Simulation summary

At the r2SCAN level, the O_B defect in NiFeB in Pnma (1/8 substitution) shows a cell parameter a of 5.653 Å, a lattice parameter b of 3.085 Å, a unit-cell edge length c of 6.321 Å, a ⟨d⟩ from the doped site to its 9 NNs of 2.299 Å and a per-atom volume change ΔV/V_0 of 1.704 %.

At the r²SCAN+U level, Cr2FeAgO8 in P-3m1 shows a depth of the opposite-spin VBM below the overall VBM of 0.00 eV and a fully spin-polarised energy range at the bottom of the conduction band of 0.73 eV.

At the r²SCAN+rVV10 level, holmium(III) selenide in Fddd (T = 300 K) shows a median mean free path of heat-carrying phonons of 60 nm, a median group velocity of heat-carrying phonons of 1.8 km/s and a thermal-conductivity-weighted median phonon lifetime of 28 ps.

According to r²SCAN+rVV10, amorphous Si43Y26Al24B7 oxynitride with 20% N (remark: a learned potential made the glass) has a harmonic specific heat at 500 K of 0.782 J g⁻¹ K⁻¹ and a harmonic specific heat at 600 K of 0.826 J g⁻¹ K⁻¹.

At the r2SCAN level, fluorite-type holmium dihydride (remark: 4f levels left out) shows a calculated band gap of 0.0 eV.

At the r²SCAN+rVV10 level, In4Se3S in P6_3/mmc shows a modulus of elasticity in shear of 15 GPa and an elastic modulus of 39 GPa.

According to r2SCAN, InGaS3 in Cmc21 has a volume of 23 Å^3/atom.

At the r²SCAN with HSE06 band edges level, the F_i defect in lead fluoride sulfate in C2/c (under the most favorable growth conditions for the defect) (remark: further charges may be stable) shows a formation energy for E_F in the middle of the band gap of -0.34 eV.

At the r2SCAN level, Zr3HfC3N in R3m (remark: metallic, and in good metals electrons carry most of the heat) shows a K/G of 1.30, a P-wave velocity V_P of 7.72 km/s, a transverse sound velocity of 4.76 km/s, a Debye-averaged speed of sound of 5.25 km/s, a θ_D of 671 K and a minimum phonon thermal conductivity of 1.8 W/m-K.

According to r2SCAN, Zn11PtSr in C2/m has a Sr-4d N(E_F) per eV per Sr atom of 0.88, a Pt-5d N(E_F) per eV per Pt atom of 0.28 and a Zn-3d N(E_F) per eV per Zn atom of 0.008.

According to r2SCAN, a Mo4Zn2CuRb3O16(3 1 2) slab in I-42d (on: cation) has a H2O adsorption energy (ΔE_ads) at a cationic metal or metalloid center of -1.14 eV, a NH3 adsorption energy (ΔE_ads) at a cationic metal or metalloid center of -1.31 eV and an E_ads(H2O) − E_ads(NH3) on a metal or metalloid ion of 0.17 eV.

According to r²SCAN+rVV10 shifted to the HSE06 gap, C8H6N4O2 in P2_1/c has a RI (long-wavelength limit) of 1.81, an optical dielectric constant of 3.29, a real refractive index (589 nm) of 1.86, a long-wavelength birefringence of 0.337, a birefringence at 589 nm of 0.377 and an Abbe number V_d of 22.